First-principles data

formula & symmetry & method & result \\
\hline
Mo2Pt9Cu & P4/mmm & r2SCAN & unit cell volume (Z = 1) 180.2 Å³ \\
C₁₃H₁₄N₄O₃S & P1̄ & r²SCAN+rVV10 & unit cell volume 668.5 Å³; number of formula units Z 2 \\
Ta4Mo & R-3m & MACE-MPA-0 (machine-learned potential) & unit cell volume (hexagonal axes, Z = 3) 264.6 Å³; volume per atom 17.64 Å³ \\
DyRu₂Zn₂₀ & Fd3̄m & r2SCAN & unit cell volume (Z = 8) 2775 Å³; volume per atom 15.08 Å³ \\
Rb5CuAs2 & R-3m & r2SCAN & unit cell volume (hexagonal axes) 833.4 Å³; number of atoms in the cell 24 \\
AuCdGe8 & Cmmm & PBEsol & unit cell volume (20 atoms) 409.2 Å³; volume per atom 20.46 Å³ \\
PbS₂ & I4/mcm & SCAN+rVV10 & unit cell volume 280.5 Å³; number of formula units Z 4; volume per atom 23.38 Å³ \\
hexagonal InGaO₃ & - & MACE-MPA-0+D3(BJ) (machine-learned potential) & unit cell volume 118.0 Å³; number of atoms in the cell 10; volume per atom 11.80 Å³ \\
Cu₃Ti₂Ta₂O₁₂ & C2/m & r²SCAN+U & unit cell volume (38 atoms) 413.1 Å³ \\
Sc₂Hf₂Pd₉Pt₃ & I4/mmm & MACE-MPA-0 (machine-learned potential) & unit cell volume (Z = 2) 520.4 Å³; volume per atom 16.26 Å³ \\
LaYAl₂S₆ & R32 & CHGNet 0.3.0 (machine-learned potential) & unit cell volume (hexagonal axes, 30 atoms) 606.8 Å³ \\
SnPb₃ & P3m1 & WC & unit cell volume 161.0 Å³; number of atoms in the cell 4; volume per atom 40.26 Å³ \\
Pb₂GeSiP₄ & I4̄ & SCAN+rVV10 & unit cell volume 366.0 Å³; number of formula units Z 2; volume per atom 22.87 Å³ \\
Cd₃InAlS₆ & R3m & LDA & unit cell volume (hexagonal axes, Z = 3) 742.1 Å³; volume per atom 22.49 Å³ \\
TeS₂ & C2 & r²SCAN+rVV10 & unit cell volume (6 atoms) 162.0 Å³; volume per atom 27.00 Å³ \\
Ir₈Pd₃Hg₃CdGa₉ & Pmm2 & r2SCAN & unit cell volume (24 atoms) 368.4 Å³ \\